DFT results

crystal & space group & theory & reflectance (450 nm) [%] & reflectance (550 nm) [%] & reflectance (633 nm) [%] & reflectance (650 nm) [%] \\
\hline
PtAu$_{2}$Sb$_{6}$ & P$\bar{3}$1m, #162 & r2SCAN+rVV10 & 65 & 70 & 66 & 66 \\